First-principles data

Calculations on Ag2CdSnSe3S (Cm) with r²SCAN with the gap of HSE06, with independent particles yield an extinction coefficient κ of the film at a wavelength of 365 nm of 0.54 and a film refractive index at 365 nm of 2.71. With HSE06, we obtain for Ni2Ir (P-6m2) (remark: doubtful: the run may have ended in a false, metastable or unconverged electronic or spin state) a lowest optical-branch frequency at the BZ center (negative for an imaginary mode) of -305.1 1/cm. Calculations on YNb2Ge2 (I4/mmm) with r2SCAN yield a Ge–Ge nearest-neighbor distance of 2.47 Å, a distance between the nearest niobium and germanium atoms of 2.68 Å and a distance between the nearest yttrium and germanium atoms of 3.11 Å. With rVV10, we obtain for Al substituting for W in 2H-WSe2 (P63/mmc) (1 in 8) a substitution energy of 2.24 eV. Calculations on KBi2SbO6 (R3) with r2SCAN yield a magnitude of e²qQ/h at the Sb site of 24.0 MHz and a highest Sb NQR frequency of 7.19 MHz. With r2SCAN, we obtain for Y2V2Co15 (R-3m) an Y-site Vzz of 4.15 ×10²¹ V/m², a (Vxx − Vyy)/Vzz at the Y site of 0.00, a V-site Vzz of 0.99 ×10²¹ V/m², a (Vxx − Vyy)/Vzz at the V site of 0.00, a magnitude of e²qQ/h at the V site of 1.25 MHz and a highest V NQR frequency of 0.267 MHz. With HSE06, we obtain for interstitial N in GaAlN2 (Pmc21) (remark: further charges may be stable) an acceptor level (-/0) above Ev of 2.84 eV and an acceptor level (-/0) below Ec of 1.53 eV. With MGGAC, we obtain for Al2STe2 (Imm2) (remark: doubtful) a harmonic average of the effective mass of holes over crystal directions of 0.748 m0.